Li2Al2W3TeO16 [P2] | r²SCAN | volume of the conventional unit cell (Z = 1): 245.5 Å³ | volume per atom: 10.23 Å³
cesium barium strontium chloride Cs2BaSrCl6 [P4/m] | PBEsol+D3 | volume of the conventional unit cell: 359.7 Å³ | number of formula units Z: 1
Al2Ga4AsP5 [P1] | GGA-PBEsol | volume of the conventional unit cell (12 atoms): 247.3 Å³
gallium aluminum nitride Ga2AlN3 [P63mc] | r²SCAN | volume of the conventional unit cell (12 atoms): 132.6 Å³ | volume per atom: 11.05 Å³